Simulation summary

monoclinic yttrium tantalate (11-1)/monoclinic hafnium oxide (11-1) heterostructure; r2SCAN+rVV10 with HSE06 band edges; valence offset (film less substrate) -0.442 eV; conduction offset (film less substrate) -0.475 eV
trigonal SrMg2N2(0001)/tetragonal copper gallium sulfide (110) heterostructure, lattice match 2; r2SCAN+rVV10 with HSE06 band edges; valence offset (film less substrate) -0.375 eV; conduction offset (film less substrate) 0.386 eV
rhombohedral MgAl2Se4(0001)/hexagonal molybdenum ditelluride (0001) heterostructure; r2SCAN+rVV10 with HSE06 band edges; valence offset (film less substrate) -0.45 eV; conduction offset (film less substrate) 0.30 eV
scheelite-type CaZnF4(101)/orthorhombic copper antimony disulfide (001) heterostructure; r2SCAN+rVV10 with HSE06 band edges; valence offset (film less substrate) -4.33 eV; conduction offset (film less substrate) 1.85 eV